1. sulfospurrite (Ca$_{5}$Si$_{2}$O$_{8}$(SO$_{4}$)): DFT-r2SCAN formation energy -3.04 eV atom⁻¹
2. PdInGa in No. 62: DFT-r2SCAN formation energy -0.43 eV atom⁻¹
3. BaAuAs$_{2}$ in No. 63: r²SCAN+rVV10 formation energy -0.77 eV atom⁻¹
4. Ca$_{2}$Ag$_{3}$F$_{8}$ in No. 12: DFT-r2SCAN formation energy -2.53 eV atom⁻¹